DFT results

We ran PBE on Y3ReO8 [Cmcm] and found that its volume of the unit cell (48 atoms) is 603.6 Å³.
When L11 PtCo is calculated with BEEF-vdW, the volume of the unit cell (hexagonal axes, Z = 3) is 82.91 Å³ and the volume per atom is 13.82 Å³.
We ran PBE+D3 on ordered CdS0.5Se0.5 [R-3m, no. 166] and found that its volume of the unit cell (hexagonal axes) is 260.2 Å³ and its number of atoms in the cell is 12.
We ran r²SCAN+D3(BJ) on Mo4ReS9Te [Cm, no. 8] and found that its volume of the unit cell is 563.4 Å³ and its number of formula units Z is 2.